{"compound": "L12 Pt3Ga", "method": "r²SCAN", "unit cell volume (4 atoms) [Å³]": 59.81}
{"compound": "CaLa2PdO6", "space_group": "P21/c", "method": "r²SCAN", "volume of the unit cell [Å³]": 273.4, "number of formula units Z": 2}
{"compound": "Au4In3Sn3", "space_group": "P-6m2", "method": "r²SCAN", "cell volume (Z = 1) [Å³]": 236.0}
{"compound": "NdCdPO", "space_group": "R-3m", "method": "r²SCAN", "conventional cell volume (hexagonal axes) [Å³]": 472.8, "number of atoms in the cell": 24}
{"compound": "Pt3Cd2", "space_group": "P-3m1", "method": "r²SCAN", "volume of the unit cell (5 atoms) [Å³]": 83.17}
{"compound": "rubidium metaborate", "space_group": "R-3c", "method": "r²SCAN", "cell volume V (hexagonal axes) [Å³]": 1170, "number of atoms in the cell": 72}
{"compound": "Zn3Ga3Si2TaO14", "space_group": "P321", "method": "r2SCAN+D3(BJ)", "unit cell volume [Å³]": 251.1, "number of formula units Z": 1, "volume per atom [Å³]": 10.92}
{"compound": "Ti2MoCu", "space_group": "P4/mmm", "method": "HSE06", "conventional cell volume (Z = 1) [Å³]": 60.63, "volume per atom [Å³]": 15.16}